First-principles data

cubic Rh$_3$Zn$_2$P in P4$_1$32
functional: r2SCAN
unit cell volume (Z = 4): 340.8 Å³

CdPd2Zn in Fm-3m
functional: HSEsol
unit cell volume: 242.8 Å³
number of formula units Z: 4

La2Rh4PdSb3 in P-4m2
functional: r2SCAN
cell volume V: 209.6 Å³
number of formula units Z: 1
volume per atom: 20.96 Å³

monoclinic InB$_3$P$_4$ in Cm
functional: OFR2
conventional cell volume (16 atoms): 234.4 Å³
volume per atom: 14.65 Å³